Calculated properties

Calculations on Gd₂Mo₄O₁₅ [P-1, No. 2] with DFT-r2SCAN yield a 2p orbital population per O atom (occupied states) of 4.7 and an occupied O 2p band center relative to the valence band maximum of -2.10 eV.

With DFT-r2SCAN, we obtain for VPd₁₄Pt [P4/mmm, No. 123] a 3d orbital population per V atom (occupied states) of 3.6, an EF-referenced center of mass of the occupied V 3d partial DOS of -2.05 eV, a 4d orbital population per Pd atom (occupied states) of 9.3, an EF-referenced center of mass of the occupied Pd 4d partial DOS of -2.68 eV, a 5d orbital population per Pt atom (occupied states) of 8.9 and an EF-referenced center of mass of the occupied Pt 5d partial DOS of -3.10 eV.

Calculations on Sc₂Zn₁₅Ga₂ [R-3m, No. 166] with DFT-r2SCAN yield a 3d orbital population per Sc atom (occupied states) of 2.3, an EF-referenced center of mass of the occupied Sc 3d partial DOS of -1.85 eV, a 3d orbital population per Zn atom (occupied states) of 10, an EF-referenced center of mass of the occupied Zn 3d partial DOS of -8.09 eV, a 4s orbital population per Ga atom (occupied states) of 1.4 and an EF-referenced center of mass of the occupied Ga 4s partial DOS of -6.98 eV.

Calculations on Rb2MoAs2O9 [P-1] with DFT-r2SCAN yield a 4p orbital population per As atom (occupied states) of 1.2, an occupied As 4p band center relative to the valence band maximum of -4.27 eV, a 2p orbital population per O atom (occupied states) of 4.9 and an occupied O 2p band center relative to the valence band maximum of -2.00 eV.

With DFT-r2SCAN, we obtain for K₃Na₂CuF₉ [P2₁/m, No. 11] a 3p orbital population per K atom (occupied states) of 6.0, an EF-referenced center of mass of the occupied K 3p partial DOS of -10.09 eV, a 3d orbital population per Cu atom (occupied states) of 8.7, an EF-referenced center of mass of the occupied Cu 3d partial DOS of -3.23 eV, a 2p orbital population per F atom (occupied states) of 5.7 and an EF-referenced center of mass of the occupied F 2p partial DOS of -1.70 eV.

Calculations on YAg2SnSe4 [P2/m] with DFT-r2SCAN yield a 4d orbital population per Ag atom (occupied states) of 9.9, an EF-referenced center of mass of the occupied Ag 4d partial DOS of -3.72 eV, a 4d orbital population per Y atom (occupied states) of 1.8, a 5s orbital population per Sn atom (occupied states) of 1.7, an EF-referenced center of mass of the occupied Sn 5s partial DOS of -6.41 eV and a 5p orbital population per Sn atom (occupied states) of 1.8.

With DFT-r2SCAN, we obtain for LiSrYS₃ [C2/m, No. 12] a 4d orbital population per Y atom (occupied states) of 1.8, a 3p orbital population per S atom (occupied states) of 5.1 and an occupied S 3p band center relative to the valence band maximum of -1.67 eV.

With r²SCAN+U, we obtain for Pb₂Cu₃B₄O₁₁ [P2/c, No. 13] a 6s orbital population per Pb atom (occupied states) of 1.8, an occupied Pb 6s band center relative to the valence band maximum of -5.93 eV, a 6p orbital population per Pb atom (occupied states) of 1.0, an occupied Pb 6p band center relative to the valence band maximum of -3.21 eV, a 3d orbital population per Cu atom (occupied states) of 9.2 and an occupied Cu 3d band center relative to the valence band maximum of -3.52 eV.

Calculations on sudburyite (palladium antimonide) [P6₃/mmc, No. 194] with DFT-r2SCAN yield a 4d orbital population per Pd atom (occupied states) of 9.3, an EF-referenced center of mass of the occupied Pd 4d partial DOS of -3.63 eV, a 5s orbital population per Sb atom (occupied states) of 1.7, an EF-referenced center of mass of the occupied Sb 5s partial DOS of -9.66 eV, a 5p orbital population per Sb atom (occupied states) of 3.2 and an EF-referenced center of mass of the occupied Sb 5p partial DOS of -3.65 eV.

With r²SCAN+rVV10, we obtain for Ba3Sr2As3 [P63/mcm] a 5p orbital population per Ba atom (occupied states) of 6.0, an occupied Ba 5p band center relative to the valence band maximum of -13.85 eV, a 4s orbital population per As atom (occupied states) of 1.8, an occupied As 4s band center relative to the valence band maximum of -9.77 eV, a 4p orbital population per As atom (occupied states) of 4.9 and an occupied As 4p band center relative to the valence band maximum of -1.83 eV.

With DFT-r2SCAN, we obtain for TiFe₄Al [F-43m, No. 216] a 3d orbital population per Ti atom (occupied states) of 3.0, an EF-referenced center of mass of the occupied Ti 3d partial DOS of -1.85 eV, a 3d orbital population per Fe atom (occupied states) of 6.8, an EF-referenced center of mass of the occupied Fe 3d partial DOS of -2.41 eV, a 3p orbital population per Al atom (occupied states) of 2.6 and an EF-referenced center of mass of the occupied Al 3p partial DOS of -3.59 eV.

With r²SCAN+rVV10, we obtain for C₆H₆BrNO [P2₁/c, No. 14] a 2p orbital population per N atom (occupied states) of 2.5, an occupied N 2p band center relative to the valence band maximum of -7.00 eV, a 4p orbital population per Br atom (occupied states) of 5.0 and an occupied Br 4p band center relative to the valence band maximum of -2.61 eV.